{"compound": "Mg2SSe4Zn3", "space_group": "R3m", "system": "(11-20) slab, 6.0 Å slab", "method": "HSE", "γ_surf [J m-2]": 0.43}
{"compound": "AuCa2Ga", "space_group": "Amm2", "system": "(010) slab, 8.2 Å slab", "method": "HSE", "remark": "doubtful: it includes the strain energy of another functional's geometry", "γ_surf [J m-2]": 0.72}
{"compound": "osarsite (AsOsS)", "space_group": "P2_1/c", "system": "(100) slab", "method": "r²SCAN+rVV10", "γ_surf [J m-2]": 1.79}
{"compound": "O7TeZn4", "space_group": "F-43m", "system": "(100) slab", "method": "r²SCAN", "remark": "may be polar", "γ_surf [J m-2]": 0.81}
{"compound": "BiGaSe2", "space_group": "R-3m", "system": "(01-12) slab", "method": "r²SCAN+rVV10", "γ_surf [J m-2]": 0.27}
{"compound": "BaBe2N2", "space_group": "I4/mcm", "system": "(001) surface", "method": "r²SCAN", "remark": "may be polar", "γ_surf [J m-2]": 1.69}
{"compound": "CdI", "space_group": "P-3m1", "system": "(0001) surface", "method": "r²SCAN+rVV10", "γ_surf [J m-2]": 0.10}
{"compound": "BiKSe2", "space_group": "R3m", "system": "(11-20) slab, 4.2 Å slab", "method": "HSE", "γ_surf [J m-2]": 0.20}